WScAs3 in #8 by PET-MAD, harmonic, on a structure that the potential relaxed and DFT didn't -> lowest Γ-point optical phonon frequency from a machine-learned potential (negative if imaginary) 14 cm⁻¹, highest zone-centre mode wavenumber from an ML force field neglecting LO/TO splitting 289 cm⁻¹, lowest phonon frequency at cell-doubling wavevectors from a machine-learning potential (negative if imaginary) 6 cm⁻¹, MLIP minimum phonon frequency ω_min (negative if imaginary, otherwise 0) 0 cm⁻¹, highest phonon wavenumber calculated with a machine-learning force field 298 cm⁻¹, first moment of the normalised phonon DOS from a machine-learned potential 167 cm⁻¹
Rh6Ti2H in #225 by a learned potential, harmonic, on a structure that the potential relaxed and DFT didn't -> lowest Γ-point optical phonon frequency from a machine-learned potential (negative if imaginary) 105 cm⁻¹, highest zone-centre mode wavenumber from an ML force field neglecting LO/TO splitting 709 cm⁻¹, lowest phonon frequency at cell-doubling wavevectors from a machine-learning potential (negative if imaginary) 100 cm⁻¹, MLIP minimum phonon frequency ω_min (negative if imaginary, otherwise 0) 0 cm⁻¹, highest phonon wavenumber calculated with a machine-learning force field 713 cm⁻¹, first moment of the normalised phonon DOS from a machine-learned potential 244 cm⁻¹
Sc2Ca2O5 in #63 by PET-MAD, harmonic, on a structure that the potential relaxed and DFT didn't -> lowest Γ-point optical phonon frequency from a machine-learned potential (negative if imaginary) 69 cm⁻¹, highest zone-centre mode wavenumber from an ML force field neglecting LO/TO splitting 666 cm⁻¹, lowest phonon frequency at cell-doubling wavevectors from a machine-learning potential (negative if imaginary) 44 cm⁻¹, MLIP minimum phonon frequency ω_min (negative if imaginary, otherwise 0) 0 cm⁻¹, highest phonon wavenumber calculated with a machine-learning force field 677 cm⁻¹, first moment of the normalised phonon DOS from a machine-learned potential 333 cm⁻¹
SrLaMgRuO6 in P21 by a learned potential, harmonic, on a structure that the potential relaxed and DFT didn't -> lowest Γ-point optical phonon frequency from a machine-learned potential (negative if imaginary) 78 cm⁻¹, highest zone-centre mode wavenumber from an ML force field neglecting LO/TO splitting 760 cm⁻¹, lowest phonon frequency at cell-doubling wavevectors from a machine-learning potential (negative if imaginary) 59 cm⁻¹, MLIP minimum phonon frequency ω_min (negative if imaginary, otherwise 0) 0 cm⁻¹, highest phonon wavenumber calculated with a machine-learning force field 762 cm⁻¹, first moment of the normalised phonon DOS from a machine-learned potential 339 cm⁻¹
Sn2OS3 in #10 by PET-MAD, harmonic, on a structure that the potential relaxed and DFT didn't -> lowest Γ-point optical phonon frequency from a machine-learned potential (negative if imaginary) -12 cm⁻¹, highest zone-centre mode wavenumber from an ML force field neglecting LO/TO splitting 751 cm⁻¹, lowest phonon frequency at cell-doubling wavevectors from a machine-learning potential (negative if imaginary) -12 cm⁻¹, MLIP minimum phonon frequency ω_min (negative if imaginary, otherwise 0) -12 cm⁻¹, highest phonon wavenumber calculated with a machine-learning force field 756 cm⁻¹
Ca10Sb4O3 in #139, element: Ca by a learned potential, harmonic, on a structure that the potential relaxed and DFT didn't -> lowest Γ-point optical phonon frequency from a machine-learned potential (negative if imaginary) 48 cm⁻¹, highest zone-centre mode wavenumber from an ML force field neglecting LO/TO splitting 361 cm⁻¹, lowest phonon frequency at cell-doubling wavevectors from a machine-learning potential (negative if imaginary) 24 cm⁻¹, MLIP minimum phonon frequency ω_min (negative if imaginary, otherwise 0) 0 cm⁻¹, highest phonon wavenumber calculated with a machine-learning force field 384 cm⁻¹, first moment of the normalised phonon DOS from a machine-learned potential 187 cm⁻¹
In4B in #10 by PET-MAD, harmonic, on a structure that the potential relaxed and DFT didn't -> lowest Γ-point optical phonon frequency from a machine-learned potential (negative if imaginary) 4 cm⁻¹, highest zone-centre mode wavenumber from an ML force field neglecting LO/TO splitting 1113 cm⁻¹, lowest phonon frequency at cell-doubling wavevectors from a machine-learning potential (negative if imaginary) -14 cm⁻¹, MLIP minimum phonon frequency ω_min (negative if imaginary, otherwise 0) -14 cm⁻¹, highest phonon wavenumber calculated with a machine-learning force field 1131 cm⁻¹
CaIn3Ge4 in P3m1 by PET-MAD, harmonic, on a structure that the potential relaxed and DFT didn't -> lowest Γ-point optical phonon frequency from a machine-learned potential (negative if imaginary) 5 cm⁻¹, highest zone-centre mode wavenumber from an ML force field neglecting LO/TO splitting 290 cm⁻¹, lowest phonon frequency at cell-doubling wavevectors from a machine-learning potential (negative if imaginary) -29 cm⁻¹, MLIP minimum phonon frequency ω_min (negative if imaginary, otherwise 0) -29 cm⁻¹, highest phonon wavenumber calculated with a machine-learning force field 290 cm⁻¹